Simulation summary

Calculations on Pa4OsRh3 (Pmm2) with DFT (r2SCAN) yield a mean Bader basin volume (Pa) of 20.6 Å³, a mean Bader basin volume (Os) of 23.1 Å³ and a mean Bader basin volume (Rh) of 21.4 Å³.